Simulation summary

At the r2SCAN level, HKO (P21/c) shows a unit cell volume (12 atoms) of 163.0 Å³ and a volume per atom of 13.58 Å³.

According to HSE06, V2CO (P63/mmc) has a unit cell volume (8 atoms) of 71.67 Å³ and a volume per atom of 8.959 Å³.

According to LDA, Sr4CaS5 (I4/mmm) has a unit cell volume (20 atoms) of 498.6 Å³.

At the PBE level, CuGaSi (P4/nmm) shows a unit cell volume (6 atoms) of 97.77 Å³.

At the PET-OMat-S (machine-learned potential) level, NaCl-type SeSn shows a unit cell volume (8 atoms) of 222.2 Å³.

According to HSE06, N2Sr3 (P-3m1) has a unit cell volume of 122.3 Å³ and a number of atoms in the cell of 5.

According to PET-MAD-S 1.6 (machine-learned potential), NbGaN2 (P3m1) has a unit cell volume (4 atoms) of 49.15 Å³.

At the BEEF-vdW level, Al4Co2RhRu (I4/mmm) shows a unit cell volume (16 atoms) of 202.7 Å³.

At the MACE-MPA-0 (machine-learned potential) level, WSiC2 (P3m1) shows a unit cell volume of 137.6 Å³ and a number of atoms in the cell of 12.

According to PET-OMat-S (machine-learned potential), Al7Ni (P-6m2) has a unit cell volume (8 atoms) of 123.8 Å³.

According to r2SCAN+rVV10, AlCd2CuS4 (I-4) has a unit cell volume (Z = 2) of 340.2 Å³.

At the r2SCAN level, MgSc2Te4 (Ama2) shows a unit cell volume of 1045 Å³ and a number of formula units Z of 4.

According to PET-OMat-S (machine-learned potential), MoN3Y (Ama2) has a unit cell volume of 295.4 Å³ and a number of atoms in the cell of 20.

At the HSE06 level, LuPb (Cmcm) shows a unit cell volume of 222.0 Å³ and a number of formula units Z of 4.

According to PET-MAD-S 1.6 (machine-learned potential), Si2Sn (I-4m2) has a unit cell volume (Z = 4) of 296.5 Å³.

At the r2SCAN level, Ge6Mn6Sc (P6/mmm) shows a unit cell volume of 184.0 Å³ and a number of atoms in the cell of 13.

At the r2SCAN level, LiORb (Pnma) shows a unit cell volume (Z = 4) of 202.4 Å³.

According to TPSS, Ag2AuTe4TiTl (P-42m) has a unit cell volume (9 atoms) of 304.2 Å³.

According to SevenNet-0 (machine-learned potential), HfO6Pb2Sn (Amm2) has a unit cell volume (Z = 2) of 287.7 Å³.

At the r2SCAN+rVV10 level, SSeZn2 (I-42d) shows a unit cell volume of 333.2 Å³ and a number of formula units Z of 4.

At the r2SCAN level, Mn3O5Y (P3m1) shows a unit cell volume of 114.7 Å³ and a number of formula units Z of 1.

At the PBEsol level, C11b NbSi2 (I4/mmm) shows a unit cell volume of 86.78 Å³ and a number of atoms in the cell of 6.

At the WC level, Pb2AlNbO6 (Fm-3m) shows a unit cell volume of 480.3 Å³, a number of formula units Z of 4 and a volume per atom of 12.01 Å³.

According to r2SCAN+D3(BJ), Ga2PAs (P4/mmm) has a unit cell volume of 70.44 Å³, a number of formula units Z of 1 and a volume per atom of 17.61 Å³.

At the PBEsol level, InLuSr2Te4 (P2/m) shows a unit cell volume (Z = 1) of 265.5 Å³ and a volume per atom of 33.19 Å³.

According to r2SCAN, BeGeLi2O4 (I-4) has a unit cell volume of 149.0 Å³, a number of atoms in the cell of 16 and a volume per atom of 9.310 Å³.

At the PBE level, Mn2ZnAs2 (P-3m1) shows a unit cell volume of 90.80 Å³ and a number of atoms in the cell of 5.

According to r2SCAN+rVV10, Na3O4Pa (P2/c) has a unit cell volume of 219.0 Å³ and a number of formula units Z of 2.

According to SevenNet-0+D3(BJ) (machine-learned potential), Hg4MgS4Te (I-4m2) has a unit cell volume (20 atoms) of 536.7 Å³.

According to SevenNet-0 (machine-learned potential), HfO8Sn2Zr (P222) has a unit cell volume (12 atoms) of 140.1 Å³ and a volume per atom of 11.67 Å³.

At the PBE level, rocksalt ILi shows a unit cell volume (8 atoms) of 218.2 Å³.

At the r2SCAN level, CTaTi (P3m1) shows a unit cell volume of 40.26 Å³, a number of atoms in the cell of 3 and a volume per atom of 13.42 Å³.